First-principles data

- Co₆Ni₅ [#12]: hybrid DFT (HSE06) (remark: another spin order may be lower) magnetic moment 15.52 μB/formula unit